| Formula | Symmetry | Theory | Remark | Result |
|---|---|---|---|---|
| Ag7PbP3S12 | P2_1/c | LAK | it relaxed far from the starting structure | conventional cell volume (Z = 4) 2179 Å³; volume per atom 23.68 Å³ |
| InGaSe2Te | R3m | PBE+D3(BJ) | - | volume of the conventional unit cell (hexagonal axes, Z = 3) 372.0 Å³ |